Calculated properties

Compound; Space group; Case; Method; Result; lab value
Mo2RuCu; P4mm; on the lattice of Ti2RuCu; r2SCAN; "DOS within ~0.2 eV of E_F 0.978 states/eV per atom; mean Fermi speed 2.609 10⁵ m/s; ħω_p (directional average) 4.159 eV; basal-plane Drude plasma energy ħω_p 4.171 eV; Drude plasma energy ħω_p along the c axis 4.136 eV; bulk resistivity × MFP, directional mean 9.734 10⁻¹⁶ Ω m²"; -
TaCoCuAl; P4mm; -; r2SCAN; "DOS within ~0.2 eV of E_F 0.608 states/eV per atom; mean Fermi speed 3.642 10⁵ m/s"; -
ordered Ta0.5Nb0.5P; P4/mmm; -; BLYP; DOS within ~0.2 eV of E_F 0.737 states/eV per atom; -
B2 CoAl; -; uniaxial strain ε = +2% along [001]; r2SCAN; "DOS within ~0.2 eV of E_F 0.372 states/eV per atom; ħω_p (directional average) 3.800 eV; basal-plane Drude plasma energy ħω_p 3.712 eV; Drude plasma energy ħω_p along the c axis 3.972 eV; bulk resistivity × MFP, directional mean 19.26 10⁻¹⁶ Ω m²; product of resistivity and electron mean free path in the ab plane 21.55 10⁻¹⁶ Ω m²"; -
rock-salt ScN; Fm-3m; -3.6% biaxial strain in (001), no Poisson relaxation; AM05; "DOS within ~0.2 eV of E_F 0.040 states/eV per atom; strain energy per atom 55.26 meV/atom; average in-plane stress (σ_xx + σ_yy)/2 (tensile > 0) -23.96 GPa"; -
white tin (Sn); -; (110) surface plane, 6.2-Å-thick slab; PBEsol; DOS within ~0.2 eV of E_F 0.944 states/eV per atom; -
ordered Zr0.5Ti0.5C; P4/mmm; (110) surface plane, 9.1-Å-thick slab; LDA; DOS within ~0.2 eV of E_F 0.183 states/eV per atom; -
Ta2Nb2SSe7; Cm; sheet, 2 layers; PBE+D3(BJ); DOS within ~0.2 eV of E_F 0.563 states/eV per atom; -
SrLa; P-6m2; (11-20) surface plane, 5.8-Å-thick slab; PBEsol; DOS within ~0.2 eV of E_F 1.675 states/eV per atom; -
CoFePtNi; Pmmm; -; PBE; "DOS within ~0.2 eV of E_F 0.676 states/eV per atom; spin polarization around the Fermi energy -53.79 %; largest single-site spin moment (m_max) 2.891 μB"; -
AuGa2; Fm-3m; +3% uniaxial strain along [001]; PBEsol; "DOS within ~0.2 eV of E_F 0.310 states/eV per atom; mean Fermi speed 11.04 10⁵ m/s; ħω_p (directional average) 7.665 eV; basal-plane Drude plasma energy ħω_p 7.521 eV; Drude plasma energy ħω_p along the c axis 7.947 eV; bulk resistivity × MFP, directional mean 10.19 10⁻¹⁶ Ω m²"; -
Ti3CdC; Pm-3m; at the lattice parameters of Ti3AlC; LDA; DOS within ~0.2 eV of E_F 0.684 states/eV per atom; -
B2 RhAl; -; uniaxial strain ε = -1.5% along [111]; r2SCAN; "DOS within ~0.2 eV of E_F 0.233 states/eV per atom; mean Fermi speed 5.712 10⁵ m/s; ħω_p (directional average) 4.976 eV; basal-plane Drude plasma energy ħω_p 4.977 eV; Drude plasma energy ħω_p along the c axis 4.976 eV; bulk resistivity × MFP, directional mean 17.39 10⁻¹⁶ Ω m²"; -
Ti2VCN2; P3m1; -; r2SCAN+rVV10; DOS within ~0.2 eV of E_F 0.438 states/eV per atom; -
Ag2H; P-3m1; -; PBEsol; "DOS within ~0.2 eV of E_F 0.138 states/eV per atom; Hill shear modulus 21.80 GPa; E_VRH 61.73 GPa; C11 171.9 GPa; C12 117.5 GPa; C13 84.05 GPa"; -
ZrWN; P3m1; -; PBEsol; "DOS within ~0.2 eV of E_F 0.312 states/eV per atom; mean Fermi speed 6.305 10⁵ m/s; Hill shear modulus 124.5 GPa; E_VRH 319.8 GPa; C11 431.0 GPa; C12 109.0 GPa"; -
MoCu; P4/mmm; -; PBEsol; "DOS within ~0.2 eV of E_F 0.686 states/eV per atom; mean Fermi speed 5.766 10⁵ m/s; ħω_p (directional average) 7.623 eV; basal-plane Drude plasma energy ħω_p 8.735 eV; Drude plasma energy ħω_p along the c axis 4.660 eV; bulk resistivity × MFP, directional mean 5.954 10⁻¹⁶ Ω m²"; -
YB6; Pm-3m; -; PBEsol; "DOS within ~0.2 eV of E_F 0.121 states/eV per atom; Hill shear modulus 80.13 GPa; E_VRH 208.9 GPa; C11 470.9 GPa; C12 30.87 GPa; C44 34.24 GPa"; Young's modulus = 383 GPa
Mo2N; P42/mnm; on the lattice of Ti2N; r2SCAN; DOS within ~0.2 eV of E_F 0.608 states/eV per atom; -
Ba2N; R-3m; [11-20], [0001] shear strain component = +4.5%; revPBE; "DOS within ~0.2 eV of E_F 0.512 states/eV per atom; mean Fermi speed 3.226 10⁵ m/s; strain energy per atom 0.800 meV/atom; tangential stress 0.175 GPa"; -
alpha-MoB2; P6/mmm; -; PBEsol; "DOS within ~0.2 eV of E_F 0.483 states/eV per atom; mean Fermi speed 6.579 10⁵ m/s; Hill shear modulus 176.7 GPa; E_VRH 447.8 GPa; C11 620.8 GPa; C12 142.7 GPa"; MoB2 (phase not stated): Young's modulus = 569 GPa
CuAl; P3m1; -; r2SCAN; "DOS within ~0.2 eV of E_F 0.270 states/eV per atom; mean Fermi speed 8.115 10⁵ m/s; ħω_p (directional average) 6.801 eV; basal-plane Drude plasma energy ħω_p 6.824 eV; Drude plasma energy ħω_p along the c axis 6.757 eV; bulk resistivity × MFP, directional mean 10.82 10⁻¹⁶ Ω m²"; -
HfPtSe3Te; Pm; -; rev-vdW-DF2; DOS within ~0.2 eV of E_F 0.203 states/eV per atom; -
InAlSi; F-43m; -; LDA; "DOS within ~0.2 eV of E_F 0.219 states/eV per atom; mean Fermi speed 9.819 10⁵ m/s"; -